Calculations on Mo₃B₂ (P4/mbm) with PET-OMAD-S (machine-learned potential) yield a cell volume (10 atoms) of 111.9 Å³ and a volume per atom of 11.19 Å³.
Calculations on β-Sn3N4 (P63/m) with PBEsol yield a cell volume of 232.1 Å³, a number of formula units Z of 2 and a volume per atom of 16.58 Å³.
With r2SCAN+rVV10, we obtain for PtOF2 (P21/c) a volume of the conventional unit cell of 183.7 Å³ and a number of formula units Z of 4.
With HSE06, we obtain for Ca₂N₂F (C2/c) a unit cell volume (20 atoms) of 296.7 Å³.
With r2SCAN+rVV10, we obtain for IrPt4Ni3 (I4/mmm) a unit cell volume of 214.1 Å³ and a number of formula units Z of 2.
Calculations on NiPd₂Sc₃ (P4/mmm) with LDA yield a unit-cell volume (Z = 1) of 97.02 Å³ and a volume per atom of 16.17 Å³.
Calculations on Ga₃InN₂As₂ (Pm) with PBEsol yield a cell volume of 139.2 Å³, a number of formula units Z of 1 and a volume per atom of 17.39 Å³.
Calculations on SrAl2NbO6 (P4/mmm) with MACE-MPA-0 (machine-learned potential) yield a conventional cell volume (10 atoms) of 102.3 Å³.
With r2SCAN+SOC, we obtain for MoW₂Si₆ (C2/m) a cell volume V (Z = 2) of 241.1 Å³ and a volume per atom of 13.39 Å³.
With PBEsol, we obtain for Zn₂Ca₂Sr (Cmmm) a unit cell volume of 304.1 Å³ and a number of formula units Z of 2.
Calculations on Rh₆WMo (P-6m2) with PET-OMAD-S (machine-learned potential) yield a volume of the unit cell (8 atoms) of 110.4 Å³.
With r²SCAN, we obtain for TiNa₂Se₃ (P2₁/m) a volume of the unit cell (Z = 2) of 269.6 Å³.
Calculations on NbSn₂TiSe₈ (P3m1) with r2SCAN+rVV10 yield a cell volume V of 291.3 Å³ and a number of atoms in the cell of 12.
With PBEsol, we obtain for Nb3CuAu2Zn6 (Cmmm) a volume of the conventional unit cell (Z = 2) of 359.2 Å³.
With MACE-MPA-0 (machine-learned potential), we obtain for BiTlS₂ (R-3m) a volume of the conventional unit cell (hexagonal axes) of 336.7 Å³, a number of formula units Z of 3 and a volume per atom of 28.06 Å³.
With PBEsol, we obtain for Zn₄CuIr₃ (Cmcm) a unit cell volume of 423.1 Å³, a number of formula units Z of 4 and a volume per atom of 13.22 Å³.
With rev-vdW-DF2, we obtain for PbPtS2Se2 (Imm2) a unit cell volume (24 atoms) of 622.7 Å³.
Calculations on Al₂MgH₈ (P-3m1) with PBE+D3(BJ) yield a unit-cell volume (Z = 1) of 131.7 Å³.
With SevenNet-l3i5+D3(BJ) (machine-learned potential), we obtain for CdMgSSe (R3m) a conventional cell volume (hexagonal axes, 12 atoms) of 306.4 Å³.
With r2SCAN+U, we obtain for Co₃Sr₂O₈ (P-1) a volume of the conventional unit cell (13 atoms) of 156.4 Å³.
Calculations on Rb₄SeS (P4/mmm) with PET-MAD-S 1.6+D3(BJ) (machine-learned potential) yield a volume of the conventional unit cell (6 atoms) of 240.0 Å³.
Calculations on Ga3Al2P2As3 (Cm) with PBEsol yield a unit-cell volume of 434.7 Å³ and a number of atoms in the cell of 20.
With MACE-MPA-0 (machine-learned potential), we obtain for HgZn2Se2Te (P3m1) a unit cell volume of 168.1 Å³, a number of formula units Z of 1 and a volume per atom of 28.01 Å³.
With PBE, we obtain for Cr2F5 (Fmmm) a unit cell volume (56 atoms) of 917.8 Å³.
Calculations on In₄NiBa (Pmma) with PBE yield a unit cell volume (Z = 2) of 312.6 Å³.
Calculations on Al₂Li (Fm-3m) with LDA yield a cell volume (12 atoms) of 202.3 Å³.
Calculations on W₂Ta₃ (I4/mmm) with EAM (force field) yield a cell volume V (10 atoms) of 170.2 Å³.
Calculations on HfNiSi (I4/mmm) with r²SCAN yield a unit-cell volume (Z = 4) of 175.5 Å³ and a volume per atom of 14.62 Å³.
With r²SCAN, we obtain for Zn₃Ag₂Nb (P4/mmm) a volume of the unit cell of 94.14 Å³ and a number of formula units Z of 1.
With r²SCAN, we obtain for Ca2EuTaO6 (Pc) a unit cell volume (20 atoms) of 265.0 Å³.
Calculations on CuAuNi₂N (P4/mmm) with r²SCAN yield a cell volume (5 atoms) of 56.21 Å³.
With PBEsol, we obtain for Ag₅Ti (Cmmm) a volume of the conventional unit cell (Z = 2) of 199.7 Å³ and a volume per atom of 16.64 Å³.